According to DFT-r2SCAN, ScHfAg in No. 12 has an electrons per atom (filled shells, Sc 3d) of 1.8, a band centre from the Fermi level (filled shells, Sc 3d) of -1.31 eV, an electrons per atom (filled shells, Hf 5d) of 3.2, a band centre from the Fermi level (filled shells, Hf 5d) of -1.28 eV, an electrons per atom (filled shells, Ag 4d) of 9.8 and a band centre from the Fermi level (filled shells, Ag 4d) of -5.15 eV.
At the r2SCAN+rVV10 level, Ce2Sb in I4/mmm shows an electrons per atom (filled shells, Ce 5d) of 2.3, a band centre from the Fermi level (filled shells, Ce 5d) of -1.62 eV, an electrons per atom (filled shells, Ce 4f) of 1.2, a band centre from the Fermi level (filled shells, Ce 4f) of -0.36 eV, an electrons per atom (filled shells, Sb 5s) of 1.4 and a band centre from the Fermi level (filled shells, Sb 5s) of -9.29 eV.
At the r2SCAN+rVV10 level, KIn₂AcBr₆ in No. 146 shows an electrons per atom (filled shells, Ac 5f) of 0.4, a band centre from the valence band top (filled shells, Ac 5f) of -2.05 eV, an electrons per atom (filled shells, Br 4p) of 5.4 and a band centre from the valence band top (filled shells, Br 4p) of -2.13 eV.
At the r2SCAN+rVV10 level, C6H18Cl4P2Re in P21/c shows an electrons per atom (filled shells, Re 5d) of 5.2, a band centre from the valence band top (filled shells, Re 5d) of -2.90 eV, an electrons per atom (filled shells, C 2p) of 3.6, a band centre from the valence band top (filled shells, C 2p) of -5.10 eV, an electrons per atom (filled shells, P 3p) of 2.9 and an electrons per atom (filled shells, H 1s) of 0.6.
At the DFT-r2SCAN level, NbRhIr₄ in No. 65 shows an electrons per atom (filled shells, Nb 4d) of 4.1, a band centre from the Fermi level (filled shells, Nb 4d) of -3.49 eV, an electrons per atom (filled shells, Rh 4d) of 8.2, a band centre from the Fermi level (filled shells, Rh 4d) of -3.32 eV, an electrons per atom (filled shells, Ir 5d) of 7.9 and a band centre from the Fermi level (filled shells, Ir 5d) of -3.51 eV.
At the DFT-r2SCAN level, LaYMn₂Si₂C in No. 8 shows an electrons per atom (filled shells, La 5d) of 2.3, an electrons per atom (filled shells, La 4f) of 0.2, a band centre from the Fermi level (filled shells, La 4f) of -1.93 eV, an electrons per atom (filled shells, Y 4d) of 2.0, an electrons per atom (filled shells, Mn 3d) of 5.6 and a band centre from the Fermi level (filled shells, Mn 3d) of -2.74 eV.
According to DFT-r2SCAN, Ca₂FeAlAsO₃ in No. 129 has an electrons per atom (filled shells, Fe 3d) of 6.7, a band centre from the Fermi level (filled shells, Fe 3d) of -3.21 eV, an electrons per atom (filled shells, Al 3p) of 0.7, a band centre from the Fermi level (filled shells, Al 3p) of -6.28 eV, an electrons per atom (filled shells, As 4s) of 1.7 and a band centre from the Fermi level (filled shells, As 4s) of -11.76 eV.
At the r2SCAN+rVV10 level, K₂Pd₃PtSe₆ in No. 166 shows an electrons per atom (filled shells, K 3p) of 6.0, a band centre from the valence band top (filled shells, K 3p) of -13.75 eV, an electrons per atom (filled shells, Pd 4d) of 9.0, a band centre from the valence band top (filled shells, Pd 4d) of -2.30 eV, an electrons per atom (filled shells, Pt 5d) of 8.4 and a band centre from the valence band top (filled shells, Pt 5d) of -3.31 eV.
According to DFT-r2SCAN, La₃Si₆N₁₁ in No. 100 has an electrons per atom (filled shells, La 5d) of 1.3, a band centre from the valence band top (filled shells, La 5d) of -2.59 eV, an electrons per atom (filled shells, La 4f) of 0.2, a band centre from the valence band top (filled shells, La 4f) of -1.83 eV, an electrons per atom (filled shells, Si 3p) of 1.1 and a band centre from the valence band top (filled shells, Si 3p) of -4.85 eV.
According to r2SCAN+rVV10, C₁₀H₁₃IO₅S in No. 2 has an electrons per atom (filled shells, C 2p) of 2.9, a band centre from the valence band top (filled shells, C 2p) of -5.09 eV, an electrons per atom (filled shells, H 1s) of 0.6, a band centre from the valence band top (filled shells, H 1s) of -5.53 eV, an electrons per atom (filled shells, O 2p) of 4.7 and a band centre from the valence band top (filled shells, O 2p) of -3.15 eV.
At the DFT-r2SCAN level, Ga(SO₄)F in No. 2 shows an electrons per atom (filled shells, Ga 4s) of 0.5, a band centre from the valence band top (filled shells, Ga 4s) of -7.98 eV, an electrons per atom (filled shells, Ga 4p) of 0.8, a band centre from the valence band top (filled shells, Ga 4p) of -5.95 eV, an electrons per atom (filled shells, S 3p) of 1.2 and a band centre from the valence band top (filled shells, S 3p) of -6.24 eV.
At the r2SCAN+rVV10 level, Ca₂ZnSbAs in No. 11 shows an electrons per atom (filled shells, Zn 3d) of 10, a band centre from the valence band top (filled shells, Zn 3d) of -7.63 eV, an electrons per atom (filled shells, Sb 5s) of 1.8, a band centre from the valence band top (filled shells, Sb 5s) of -9.41 eV, an electrons per atom (filled shells, Sb 5p) of 4.8 and a band centre from the valence band top (filled shells, Sb 5p) of -2.32 eV.
According to r2SCAN+U, Cr3Sb(PO4)6 in P1 has an electrons per atom (filled shells, Cr 3d) of 3.9, a band centre from the valence band top (filled shells, Cr 3d) of -3.51 eV, an electrons per atom (filled shells, Sb 5s) of 0.7, a band centre from the valence band top (filled shells, Sb 5s) of -10.68 eV, an electrons per atom (filled shells, Sb 5p) of 1.1 and a band centre from the valence band top (filled shells, Sb 5p) of -7.32 eV.
According to DFT-r2SCAN, ScSn in Pnma has an electrons per atom (filled shells, Sc 3d) of 1.9, a band centre from the Fermi level (filled shells, Sc 3d) of -1.55 eV, an electrons per atom (filled shells, Sn 5s) of 1.4, a band centre from the Fermi level (filled shells, Sn 5s) of -7.83 eV, an electrons per atom (filled shells, Sn 5p) of 3.1 and a band centre from the Fermi level (filled shells, Sn 5p) of -2.76 eV.
At the DFT-r2SCAN level, TaCo₃ in No. 139 shows an electrons per atom (filled shells, Ta 5d) of 4.1, a band centre from the Fermi level (filled shells, Ta 5d) of -3.41 eV, an electrons per atom (filled shells, Co 3d) of 7.8 and a band centre from the Fermi level (filled shells, Co 3d) of -2.37 eV.
According to DFT-r2SCAN, Au₆In in No. 148 has an electrons per atom (filled shells, Au 5d) of 9.7, a band centre from the Fermi level (filled shells, Au 5d) of -4.42 eV, an electrons per atom (filled shells, In 5s) of 1.2, a band centre from the Fermi level (filled shells, In 5s) of -6.20 eV, an electrons per atom (filled shells, In 5p) of 2.4 and a band centre from the Fermi level (filled shells, In 5p) of -4.36 eV.
At the r2SCAN+rVV10 level, Tl₃AgPu₂Se₆ in No. 12 shows an electrons per atom (filled shells, Pu 5f) of 5.1, a band centre from the valence band top (filled shells, Pu 5f) of -1.14 eV, an electrons per atom (filled shells, Se 4p) of 4.4 and a band centre from the valence band top (filled shells, Se 4p) of -2.07 eV.
At the DFT-r2SCAN level, Rb2ThUN4 in P2/m shows an electrons per atom (filled shells, U 6d) of 2.0, a band centre from the valence band top (filled shells, U 6d) of -2.55 eV, an electrons per atom (filled shells, U 5f) of 2.6, a band centre from the valence band top (filled shells, U 5f) of -1.32 eV, an electrons per atom (filled shells, N 2p) of 3.9 and a band centre from the valence band top (filled shells, N 2p) of -1.76 eV.
According to r2SCAN+rVV10, erbium antimonide in No. 221 has an electrons per atom (filled shells, Er 5d) of 2.0, an electrons per atom (filled shells, Sb 5s) of 1.6, a band centre from the Fermi level (filled shells, Sb 5s) of -9.47 eV, an electrons per atom (filled shells, Sb 5p) of 3.7 and a band centre from the Fermi level (filled shells, Sb 5p) of -2.74 eV.
At the r2SCAN+rVV10 level, C₁₂H₁₂Br₆N₆Re in No. 2 shows an electrons per atom (filled shells, Re 5d) of 5.1, a band centre from the valence band top (filled shells, Re 5d) of -2.64 eV, an electrons per atom (filled shells, C 2p) of 2.6, a band centre from the valence band top (filled shells, C 2p) of -5.16 eV, an electrons per atom (filled shells, N 2p) of 2.6 and a band centre from the valence band top (filled shells, N 2p) of -6.36 eV.
At the DFT-r2SCAN level, BaMgRh in P4/nmm shows an electrons per atom (filled shells, Ba 5p) of 6.0, a band centre from the Fermi level (filled shells, Ba 5p) of -13.68 eV, an electrons per atom (filled shells, Rh 4d) of 9.1 and a band centre from the Fermi level (filled shells, Rh 4d) of -1.66 eV.
According to DFT-r2SCAN, Y₄InN₃ in No. 194 has an electrons per atom (filled shells, Y 4d) of 1.6, a band centre from the Fermi level (filled shells, Y 4d) of -3.00 eV, an electrons per atom (filled shells, In 5s) of 1.2, a band centre from the Fermi level (filled shells, In 5s) of -4.93 eV, an electrons per atom (filled shells, In 5p) of 2.2 and a band centre from the Fermi level (filled shells, In 5p) of -1.66 eV.
At the DFT-r2SCAN level, Ti₆NiSn₂ in No. 189 shows an electrons per atom (filled shells, Sn 5p) of 3.2 and a band centre from the Fermi level (filled shells, Sn 5p) of -2.99 eV.
According to DFT-r2SCAN, MgCrIr₄Ga₂ in No. 123 has an electrons per atom (filled shells, Ga 4p) of 2.5 and a band centre from the Fermi level (filled shells, Ga 4p) of -4.87 eV.